Compound & Space group & Method & Remark & net magnetic moment [μB per formula unit] \\
\hline
Ho2PtAl3 & R-3m & DFT-r2SCAN & 4f moments left out & 0.00 \\
PrZrGe & I4/mmm & DFT-r2SCAN & 4f moments left out & 1.58 \\
CsCaMnO$_{3}$ & No. 64 & PBE+U & another spin order may be lower & 4.00 \\
KN$_{3}$ & No. 152 & PBE0 & - & 0.00 \\
Ta$_{3}$Al$_{2}$C & No. 213 & DFT-r2SCAN & - & 0.00 \\
Cu3CdHfO6 & R3m & DFT-r2SCAN & another spin order may be lower & 3.12 \\
CoNi & No. 227 & DFT-r2SCAN & - & 2.52 \\
Mn$_{2}$Pd$_{6}$B & No. 123 & DFT-r2SCAN & - & 9.30 \\
NaSrTeF & No. 129 & r²SCAN+rVV10 & - & 0.00 \\
Hg$_{2}$Pd$_{3}$TiSe$_{6}$ & No. 164 & DFT-r2SCAN & - & 0.00 \\
orthorhombic AuSr$_{2}$Te & Cmcm & r²SCAN+rVV10 & - & 0.00 \\
Nb3In2C & P4132 & DFT-r2SCAN & - & 0.00 \\
CsRbV$_{2}$F$_{8}$ & No. 129 & DFT-r2SCAN & - & 0.00 \\
Mn3Ni2Si & Fd-3m & DFT-PBE & - & 11.11 \\
Ta$_{3}$B$_{2}$ & No. 127 & DFT-r2SCAN & - & 0.00 \\
CeNi$_{2}$Al$_{3}$ & No. 191 & HSEsol & in its own antiferromagnetic order & 0.00 \\
Ca5ZnO6 & C2/m & r²SCANh & - & 0.00 \\
MnZn$_{3}$ & No. 221 & DFT-PBE & not the ground state & 2.66 \\
PdP2O6 & Pmna & DFT-r2SCAN & - & 0.00 \\
NaNdS$_{2}$ & No. 166 & DFT-r2SCAN & 4f moments left out & 0.00 \\
Bi(CN$_{2}$)F & No. 47 & DFT-HSE06 & - & 0.00 \\
Sc$_{3}$SiSb & No. 129 & DFT-r2SCAN & - & 0.00 \\
TaWAu & No. 123 & DFT-r2SCAN & - & 0.00 \\
RbScF$_{4}$ & No. 59 & r²SCAN+rVV10 & - & 0.00 \\